Computed values

Ga2 Nd1 (P6/mmm, no. 191) by r²SCAN => interband contribution to ε2 at 0.5 eV 8.2, interband contribution to ε2 at 0.75 eV 7.4, interband contribution to ε2 at 1 eV 11, interband contribution to ε2 at 1.25 eV 14, interband contribution to ε2 at 1.5 eV 21, interband contribution to ε2 at 2 eV 9.8